compound; symmetry; method; remark; result
monoclinic Cu₂In₂Te₃S; No. 5; r2SCAN+rVV10 and r2SCAN; signs depend on the cell's orientation; "piezoelectric polarisation per unit strain, e14 0.03 C/m²; piezoelectric polarisation per unit strain, e16 -0.04 C/m²; piezoelectric polarisation per unit strain, e21 0.06 C/m²; piezoelectric polarisation per unit strain, e22 0.06 C/m²; piezoelectric polarisation per unit strain, e23 0.09 C/m²; piezoelectric polarisation per unit strain, e25 0.00 C/m²"
monoclinic BaSnS₂; No. 6; r2SCAN+rVV10 and r2SCAN; signs depend on the cell's orientation; "piezoelectric polarisation per unit strain, e11 0.40 C/m²; piezoelectric polarisation per unit strain, e12 -0.08 C/m²; piezoelectric polarisation per unit strain, e13 -0.11 C/m²; piezoelectric polarisation per unit strain, e15 -0.10 C/m²; piezoelectric polarisation per unit strain, e24 -0.30 C/m²; piezoelectric polarisation per unit strain, e26 0.31 C/m²"
HfZr3O8; P1; r²SCAN; signs depend on the cell's orientation; "piezoelectric polarisation per unit strain, e21 1.78 C/m²; piezoelectric polarisation per unit strain, e22 1.43 C/m²; piezoelectric polarisation per unit strain, e23 1.90 C/m²; piezoelectric polarisation per unit strain, e24 0.04 C/m²; piezoelectric polarisation per unit strain, e25 0.03 C/m²; piezoelectric polarisation per unit strain, e26 0.19 C/m²"
orthorhombic Ba₂CaBi₂; No. 36; r2SCAN+rVV10 and r2SCAN; signs depend on the cell's orientation; "piezoelectric polarisation per unit strain, e15 0.06 C/m²; piezoelectric polarisation per unit strain, e24 -0.11 C/m²; piezoelectric polarisation per unit strain, e31 0.16 C/m²; piezoelectric polarisation per unit strain, e32 -0.23 C/m²; piezoelectric polarisation per unit strain, e33 0.22 C/m²"
orthorhombic La₃InSe₆; No. 36; r2SCAN+rVV10 and r2SCAN; signs depend on the cell's orientation; "piezoelectric polarisation per unit strain, e15 0.06 C/m²; piezoelectric polarisation per unit strain, e24 0.02 C/m²; piezoelectric polarisation per unit strain, e31 -0.01 C/m²; piezoelectric polarisation per unit strain, e32 -0.07 C/m²; piezoelectric polarisation per unit strain, e33 0.05 C/m²"
YCuSnS3; Ama2; r²SCAN; signs depend on the cell's orientation; "piezoelectric polarisation per unit strain, e15 -0.47 C/m²; piezoelectric polarisation per unit strain, e24 -0.38 C/m²; piezoelectric polarisation per unit strain, e31 -0.41 C/m²; piezoelectric polarisation per unit strain, e32 -0.41 C/m²; piezoelectric polarisation per unit strain, e33 -1.08 C/m²"
Na2ZnSiO4; Pna21; r²SCAN; signs depend on the cell's orientation; "piezoelectric polarisation per unit strain, e15 -0.05 C/m²; piezoelectric polarisation per unit strain, e24 0.05 C/m²; piezoelectric polarisation per unit strain, e31 0.00 C/m²; piezoelectric polarisation per unit strain, e32 0.06 C/m²; piezoelectric polarisation per unit strain, e33 -0.01 C/m²"
BaCaMgSbP; Cmc21; r2SCAN+rVV10 and r2SCAN; signs depend on the cell's orientation; "piezoelectric polarisation per unit strain, e15 0.01 C/m²; piezoelectric polarisation per unit strain, e24 0.39 C/m²; piezoelectric polarisation per unit strain, e31 -0.18 C/m²; piezoelectric polarisation per unit strain, e32 0.93 C/m²; piezoelectric polarisation per unit strain, e33 -0.28 C/m²"